DFT results

r2SCAN predicts that vacancy-ordered double perovskite Cs2HfBr6 [Fm-3m] has a static dielectric constant of 6.4.
r²SCAN+U and HSE06 predicts that FeAlO3 [Pna21] has a static dielectric constant of 14.4.
r2SCAN gives MgN2Zn2 [#164] a static dielectric constant of 31.5.
r2SCAN predicts that calcium gallium sulfide (CaGa2S4) [#66] has a static dielectric constant of 10.6. Measurements on CaGa2S4 (orthorhombic, Fddd) find a static permittivity of 15.
GAM gives AgC2KN2 [#12] a static dielectric constant of 3.4.
PBEsol gives AsNaSn [#156] (remark: doubtful) a static dielectric constant of 18.6.
r²SCAN and r²SCAN+rVV10 gives BaCuSeTe2Y [#63] a static dielectric constant of 14.5.
r2SCAN gives strontium fluorotitanate (SrTiF6) [#225] (remark: has imaginary modes) a static dielectric constant of 5.5.
r2SCAN gives AsCaFMgO4 [#15] (at 12 GPa) a static dielectric constant of 8.9.
r2SCAN gives Li2Na2P2Sr [#166] a static dielectric constant of 13.6.
r2SCAN gives MgBeSi2As4 [I-4] a static dielectric constant of 11.1.
r2SCAN gives ScVO4 [P2/c] (at 12 GPa) (remark: doubtful: two programs disagree under PBEsol) a static dielectric constant of 22.0.
r2SCAN predicts that bismuth oxysulphide (Bi2O2S) [#164] has a static dielectric constant of 107.0.
r²SCAN and HSE06 predicts that MgO9P3 [#9] has a static dielectric constant of 10.4.
r²SCAN and r²SCAN+rVV10 predicts that KYS2 [R-3m] has a static dielectric constant of 10.6.
PBEsol gives Cu2InO4Y [#166] ((1,1) superlattice) (remark: doubtful) a static dielectric constant of 9.8.
PBEsol predicts that wolframite-type indium orthovanadate (biaxially strained by +1.5% in the (001) plane) has a static dielectric constant of 32.5.
r2SCAN predicts that ordered Al0.8Ga0.2N [#71] (biaxially strained by -2.4% in the (001) plane) has a static dielectric constant of 18.8.
PBEsol gives ZnMg3S3Se [R3m] (+0.5% biaxial strain in the (11-20) plane) a static dielectric constant of 7.7.
r²SCAN and HSE06 gives BaGd2O10Si3 [#11] a static dielectric constant of 10.6.
r2SCAN predicts that rock-salt AgCl [Fm-3m] has a static dielectric constant of 10.9. As measured, AgCl (Fm-3m) has a static permittivity of 12.3 (at 2 MHz).
r²SCAN and r²SCAN+rVV10 gives NbN2F5 [Imm2] a static dielectric constant of 3.6.
PBEsol predicts that barium hexafluoroplumbate(IV) (BaPbF6) [#148] (+4.5% shear deformation between [1-100] and [0001]) has a static dielectric constant of 11.7.
r2SCAN gives GaInSSe2 [#9] a static dielectric constant of 7.9.
r²SCAN and r²SCAN+rVV10 predicts that Cs3O4Sb [#62] has a static dielectric constant of 7.9.
r²SCAN and HSE06 gives double perovskite Ba2HoO6Ru a static dielectric constant of 25.2.
r²SCAN+D3(BJ)-ATM gives Br6F3La2Y [#12] a static dielectric constant of 7.9.
r2SCAN gives boron monosulfide (BS) [#87] a static dielectric constant of 6.7.
r²SCAN+rVV10 and HSE06 predicts that C4H6CuO5 [#31] has a static dielectric constant of 3.9.
r2SCAN gives Ba2S3 [#36] a static dielectric constant of 17.7.
BLYP gives beta-Ga2O3 [C2/m] a static dielectric constant of 12.6. Experimentally, it has a static permittivity of 10 (approximate).
PBEsol predicts that GePdS [#29] (remark: doubtful) has a static dielectric constant of 32.1.